DFT results

compound  space group  theory  mean linear thermal expansion at 300 K [ppm/K]  mean linear thermal expansion from 300 to 1000 K [ppm/K]  fully quasi harmonic thermal expansion at 300 K [ppm/K]  mean Gruneisen parameter at 300 K  thermal pressure at 300 K [MPa/K]  zero point swelling [% of volume]  experiment
cubic Ti3Zn2O8  -  DFT (r2SCAN)  5.7  7.2  5.8  0.87  2.4  0.72  -
wurtzite InSb  P63mc  r2SCAN+rVV10  5.0  5.3  5.2  0.59  0.68  0.25  InSb (F-43m): Grüneisen parameter 0.56 (high-temperature value, thermal expansion); InSb (sphalerite, F-43m): linear thermal expansion coefficient 4.7 10⁻⁶/K (300 K)
ScSb3Te6  R-3m  r2SCAN+rVV10  14.0  14.2  15.9  0.90  1.1  0.28  -
Ti5CuSb2  I4/mcm  DFT (r2SCAN)  11.6  12.3  12.4  1.81  4.1  0.48  -
hexagonal MoZrP  P-62m  DFT (r2SCAN)  6.8  7.4  7.1  1.78  4.1  0.38  -